{"compound": "Sr-Ag-In compound Sr₂Ag₃In₂", "space_group": "Cmcm", "method": "r2SCAN", "ρλ along the worst axis [×10⁻¹⁶ Ω m²]": 34.6}
{"compound": "lithium silver uranium sulfide LiAg₂US₄", "space_group": "P2/m", "method": "HSE06", "theoretical minimum direct band gap [eV]": 1.13}
{"compound": "silver mercury indium telluride Ag₃Hg₂In₃Te₈", "space_group": "P4̄", "system": "(110) face, top layer Ag₂In₂Te₄, then AgHg₂InTe₄, from the bulk band edges", "method": "r²SCAN+rVV10", "surface ionization potential [eV]": 5.1}
{"compound": "magnesium hafnium zirconium nitride MgHfZr₂N₄", "space_group": "P2/m", "method": "r2SCAN", "L* value": 73, "CIELAB a*": 6, "CIE 1976 b* coordinate": 64, "CIELAB chroma C*": 64}
{"compound": "amorphous O-Hf-Si (16.7 at.% Hf and 16.7 at.% Si, balance O)", "system": "vanadium-on-Hf substitution, mean across sites", "method": "HSE06", "remark": "this method failed its lab check; a learned potential made the glass", "(0/+1) defect level above the top of the valence band [eV]": 1.84, "donor ionization energy (0/+1) [eV]": 4.10, "acceptor ionization energy (-1/0) [eV]": 3.18, "(-1/0) defect level below the bottom of the conduction band [eV]": 2.76, "(-2/-1) defect level above the top of the valence band [eV]": 5.02, "(-2/-1) defect level below the bottom of the conduction band [eV]": 0.92}
{"compound": "orthorhombic LaGaO3", "space_group": "Pnma", "system": "+1.5% biaxial strain in the (001) plane, other dimensions held", "method": "PBEsol", "lowest zone-center optical phonon frequency (negative if imaginary) [cm^-1]": 80.87, "relative permittivity εr (electronic contribution, averaged over directions)": 5.103, "orientationally averaged refractive index in the long-wavelength limit": 2.259}
{"compound": "WNbRuNi", "space_group": "Pmmm", "method": "PBEsol", "cell volume per atom [A^3/atom]": 14}
{"compound": "amorphous O-Te (33.3 at.% Te, balance O)", "system": "Na interstitial, mean across sites", "method": "HSE06", "remark": "this method failed its lab check; a learned potential made the glass; the carrier often lies away from the defect", "(0/+1) defect level above the top of the valence band [eV]": 3.11, "donor ionization energy (0/+1) [eV]": 0.82}
{"compound": "yttrium nickel gold germanide Y₂Ni₄AuGe₃", "space_group": "P4̄m2", "method": "r2SCAN", "shortest Ni–Ge bond length [Å]": 2.28, "shortest Ni–Au bond length [Å]": 2.47, "shortest Y–Ni bond length [Å]": 3.07}
{"compound": "Mo₄Sc₄B₅C", "space_group": "P1", "method": "r²SCAN+D3(BJ)", "remark": "doubtful: it includes the strain energy of another functional's geometry", "E_mix (ref. Sc₂Mo₂C₃ and Sc₂Mo₂B₃, both C2/m) [meV/atom]": 11.22}
{"compound": "Zr-Ni-Ga-Al compound Zr₂Ni₄GaAl", "space_group": "P3̄m1", "method": "r2SCAN", "mean ε2 over 800–2500 nm (interband only, no Drude term)": 23}
{"compound": "AgTl2TaO4", "space_group": "Cm", "system": "on the lattice of KTl2TaO4", "method": "r2SCAN", "remark": "without LO-TO splitting", "highest Γ-point phonon frequency [cm^-1]": 814}
{"compound": "magnesium arsenide MgAs₂", "space_group": "I4₁22", "system": "Si-on-As substitution", "method": "DD-RSH-CAM", "(0/+1) defect level above the top of the valence band [eV]": 0.60, "donor ionization energy (0/+1) [eV]": 0.99, "acceptor ionization energy (-1/0) [eV]": 0.71, "(-1/0) defect level below the bottom of the conduction band [eV]": 0.88}
{"compound": "nickel chromium selenide NiCr₂Se₄", "space_group": "C2/m", "method": "r2SCAN", "B0 [GPa]": 69}
{"compound": "InSiTe₃", "space_group": "C2/m", "system": "O-on-Te substitution, Wyckoff 8j, (x, y, z) = (0.24, 0.17, 0.74), defect E_f minimized over growth conditions", "method": "r²SCAN+rVV10 with HSE06 band edges", "formation energy at the VBM for charge state +2 [eV]": 1.28, "formation energy at the VBM for charge state 0 [eV]": 2.23}
{"compound": "amorphous Zn₀.₂₉Sn₀.₂₈Zr₀.₂₂Al₀.₂₁O₁.₆", "method": "r²SCAN+rVV10", "remark": "a learned potential made the glass", "mass density ρm [g/cm³]": 5.39}
{"compound": "magnesium tantalum vanadium oxide MgTaVO₆", "space_group": "Cm", "method": "r2SCAN", "theoretical E_gap [eV]": 2.7}
{"compound": "Mg-Ag-Sn compound MgAg₃Sn", "space_group": "Cmcm", "method": "r2SCAN", "Re(ε) at 633 nm": -13, "imaginary dielectric function ε2(633 nm)": 19}
{"compound": "strontium calcium ruthenium oxide SrCaRu₂O₈", "space_group": "P3̄m1", "method": "r2SCAN", "max. atomic-sphere spin moment ms [μ_B]": 0.78}
{"compound": "AlGa₄PSb₄", "space_group": "Imm2", "system": "neutral vacant Sb site (site 2 of 4), 30-atom supercell", "method": "HSE06", "theoretical largest gap near EF [eV]": 0.653, "theoretical HOMO-LUMO gap [eV]": 0.000}
{"compound": "CrTiCN", "space_group": "R3m", "system": "at 7.5 GPa", "method": "HSE06", "theoretical E_gap [eV]": 0.0}
{"compound": "scandium tin telluride ScSnTe", "space_group": "P4/nmm", "system": "biaxial ε∥ = -0.5%, (001) plane", "method": "TM", "cell volume per atom [A^3/atom]": 24}
{"compound": "Na2SiO2(OH)2·4H2O", "space_group": "P-1", "method": "r²SCAN+rVV10", "Bader partial charge averaged over Na sites [e]": 0.89, "Bader partial charge averaged over H sites [e]": 0.63, "Bader partial charge averaged over Si sites [e]": 3.30, "Bader partial charge averaged over O sites [e]": -1.43}
{"compound": "Mg4ZnO5", "space_group": "C2/m", "method": "HSE06", "theoretical E_gap [eV]": 5.4}